Simulation summary

formula, symmetry, theory, E_f [eV atom⁻¹]
Ti2Nb3Ru5, "P4/mmm, #123", DFT (PBEsol), -0.41